Calculated properties

Q: What does PET-MAD-S 1.6 (machine-learned potential) give for BeCd2ZnTe4 in I-4?
A: The conventional cell volume (16 atoms) is 476.4 Å³.

Task: estimate the PBEsol result for rhombohedral Al2Zr5B3 in R-3m, rhombohedral.
Answer: conventional cell volume (hexagonal axes, 30 atoms) 522.5 Å³

Q: What does AM05 give for PbSb2O6-type calcium metaantimonate?
A: The unit cell volume (Z = 1) is 121.8 Å³ and the volume per atom is 13.53 Å³.

Task: estimate the r2SCAN+SOC result for orthorhombic Rh5Ge3 in Cmmm, orthorhombic.
Answer: volume of the unit cell 223.2 Å³ and number of formula units Z 2

Task: estimate the r2SCAN result for orthorhombic KCO2H in Cmcm, orthorhombic.
Answer: volume of the unit cell 273.8 Å³, number of formula units Z 4 and volume per atom 13.69 Å³

Q: What does r2SCAN give for Cu in Fm-3m?
A: The conventional cell volume (4 atoms) is 45.79 Å³ and the volume per atom is 11.45 Å³.

Q: What does r2SCAN+rVV10 give for InGaS2 in R3m?
A: The unit cell volume (hexagonal axes, 12 atoms) is 286.0 Å³ and the volume per atom is 23.83 Å³.

Q: What does PBEsol give for Fe2PtPdSiGe in P4mm?
A: The unit-cell volume (6 atoms) is 79.13 Å³ and the volume per atom is 13.19 Å³.

Q: What does HSE06 give for δ-tantalum nitride?
A: The conventional cell volume is 83.68 Å³ and the number of formula units Z is 4.

Q: What does SevenNet-l3i5 (machine-learned potential) give for tetragonal PbInTeF in P4/nmm, tetragonal?
A: The cell volume (8 atoms) is 213.2 Å³ and the volume per atom is 26.65 Å³.

Q: What does HSE06 give for triclinic Nb3Ba2RbO10 in P1, triclinic?
A: The conventional cell volume (Z = 1) is 233.1 Å³.

Task: estimate the HSE06 result for LiLa2TaO6 in P21/c.
Answer: conventional cell volume (20 atoms) 259.2 Å³ and volume per atom 12.96 Å³

Task: estimate the r2SCAN result for HfTiNb in C2/m.
Answer: volume of the conventional unit cell 231.4 Å³ and number of atoms in the cell 12

Task: estimate the PBEsol result for tetragonal Rb2BrI in P4/mmm, tetragonal.
Answer: unit cell volume 178.5 Å³ and number of atoms in the cell 4

Q: What does PBE give for tetragonal InNa3Rb2S4 in P4_2/mcm, tetragonal?
A: The unit cell volume is 596.2 Å³, the number of atoms in the cell is 20 and the volume per atom is 29.81 Å³.

Q: What does PBEsol give for tetragonal Ni2Fe in I4_1/amd, tetragonal?
A: The volume of the unit cell (24 atoms) is 256.0 Å³ and the volume per atom is 10.67 Å³.

Q: What does PET-OMat-S (machine-learned potential) give for orthorhombic Ca3GeS4 in Pmm2, orthorhombic?
A: The unit cell volume (8 atoms) is 183.5 Å³ and the volume per atom is 22.94 Å³.

Task: estimate the rev-vdW-DF2 result for trigonal Pb2SnCGe2 in P3m1, trigonal.
Answer: volume of the unit cell (Z = 1) 152.8 Å³

Task: estimate the r2SCAN result for hexagonal NiRe3 in P6_3/mmc, hexagonal.
Answer: cell volume (Z = 2) 108.6 Å³ and volume per atom 13.57 Å³

Q: What does r2SCAN+U give for rhombohedral RuCrMn2O6 in R3, rhombohedral?
A: The unit cell volume (hexagonal axes) is 314.7 Å³ and the number of atoms in the cell is 30.

Task: estimate the PET-OMAD-S (machine-learned potential) result for TaSi2 in Fm-3m.
Answer: volume of the conventional unit cell 214.6 Å³ and number of atoms in the cell 12

Q: What does PBEsol give for tetragonal BiHgBaH in P4/nmm, tetragonal?
A: The cell volume V (8 atoms) is 197.6 Å³.

Q: What does r2SCAN give for SrAuSi in P213?
A: The volume of the conventional unit cell is 292.4 Å³, the number of atoms in the cell is 12 and the volume per atom is 24.37 Å³.

Q: What does PBEsol+SOC give for ZrAu2Ga in Fm-3m?
A: The volume of the conventional unit cell is 282.9 Å³, the number of atoms in the cell is 16 and the volume per atom is 17.68 Å³.